With rev-vdW-DF2, we obtain for NHS$_2$F$_6$ (P1) a magnetic moment per formula unit of 0.00 μB. With r2SCAN+rVV10, we obtain for sodium gallium sulfide (NaGa$_5$S$_8$) (Cmc2$_1$) a magnetic moment of 0.00 μB per formula unit. Calculations on lead bismuth oxide (Pb$_5$Bi$_2$O$_8$) (P4mm) with r2SCAN+rVV10 yield a magnetic moment of 0.00 μB/formula unit. With r2SCAN+rVV10, we obtain for manganese gold oxide (MnAuO$_3$) (P2$_1$/m) (remark: not the ground state) a net magnetic moment of 4.0 μB per formula unit. Calculations on titanium copper phosphide (TiCu$_2$P) (I4$_1$/amd) with r²SCAN yield a magnetic moment of 0.00 μB per formula unit. With r2SCAN+rVV10, we obtain for rubidium yttrium selenide (RbYSe$_2$) (R$\bar{3}$m) a magnetic moment per formula unit of 0.00 μB. With r²SCAN, we obtain for lutetium tungsten oxide (Lu$_2$WO$_6$) (P$\bar{3}$1c) a total magnetic moment of 0.00 μB/formula unit. With r2SCAN+rVV10, we obtain for Cs2NaSbI6 (P21/c) a net moment of 0.00 μB/formula unit. Calculations on Ag4Zn7In4SbTe16 (I-4) with HSEsol yield a net moment of 0.00 μB/formula unit. With rev-vdW-DF2, we obtain for vanadium tin platinum telluride (VSn$_2$Pt$_2$Te$_{10}$) (P$\bar{3}$m1) (remark: another spin order may be lower) a total spin moment of 1.59 μB/formula unit. With r2SCAN+U, we obtain for sodium magnesium neptunium chloride (NaMgNpCl$_6$) (P$\bar{3}$1c) a total magnetization of 4.00 μB per formula unit. With r²SCAN, we obtain for gadolinium bismuth oxide (GdBiO$_3$) (Cm) a total magnetic moment of 0.00 μB per formula unit. Calculations on SbS$_2$F$_6$ (C2) with r2SCAN+rVV10 yield a net moment of 0.00 μB/formula unit. With optB88-vdW+U, we obtain for Ca2CoZnO2Se2 (P3m1) (remark: not the ground state) a magnetic moment per formula unit of 3.00 μB. Calculations on iridium tin antimonide (Ir$_2$SnSb) (Pmc2$_1$) with r2SCAN+rVV10 yield a magnetic moment of 0.00 μB/formula unit. With r2SCAN+rVV10, we obtain for clinopyroxene NaGe$_2$VO$_6$ a total spin moment per formula unit of 0.00 μB. With rVV10+SOC, we obtain for USbS (P4/nmm) a total magnetic moment of 2.19 μB/formula unit. Calculations on TeO2 (Ia-3) with r²SCAN yield a total magnetic moment per formula unit of 0.00 μB. With PBE+U, we obtain for yttrium cobalt manganese oxide (Y$_2$CoMnO$_6$) (P2$_1$/c) (remark: other calculations of this phase find no net moment) a total magnetic moment per formula unit of 6.0 μB. Calculations on copper chromium oxide (CuCrO$_2$) (C2/m) with LAK yield a magnetic moment of 0.00 μB per formula unit. Calculations on CuGeTa$_4$Te$_4$ (Ibam) with GGA-PBE yield a magnetic moment of 0.00 μB/formula unit. With r²SCAN, we obtain for potassium titanium osmium oxide (K$_2$TiOs$_3$O$_{12}$) (C2) a net magnetic moment of 1.00 μB/formula unit. Calculations on CrB-type LaGa with r²SCAN yield a total magnetization of 0.09 μB per formula unit. Calculations on BaSb3 (C2/m) with optB86b-vdW yield a total spin moment of 0.00 μB per formula unit. Calculations on Cu2Nb8O21 (C2/m) with r2SCAN+rVV10 yield a total magnetic moment of 0.00 μB per formula unit. Calculations on Rb3Ba10Cu2Nb15O50 (P2/m) with r²SCAN yield a total magnetic moment per formula unit of 0.00 μB. With HSE, we obtain for intermetallic AgRh$_3$Ni$_4$Pt (Cm) (remark: doubtful: the cell isn't fully relaxed; another spin order may be lower) a total magnetization of 7.70 μB per formula unit. Calculations on intermetallic WNi$_7$ (Fm$\bar{3}$m) with optB88-vdW yield a magnetic moment per formula unit of 0.00 μB. With r²SCAN, we obtain for lithium strontium nickel fluoride (LiSrNiF$_6$) (C2/c) (remark: the magnetic order is undecided) a net moment m per formula unit of 1.00 μB. Calculations on intermetallic HfRh (Pm$\bar{3}$m) with revPBE yield a magnetic moment of 0.00 μB/formula unit. Calculations on K$_2$SO$_4$ (P$\bar{3}$m1) with r2SCAN+rVV10 yield a total magnetic moment of 0.00 μB per formula unit. With r²SCAN, we obtain for Ga2O3 (R-3) a net moment m per formula unit of 0.00 μB.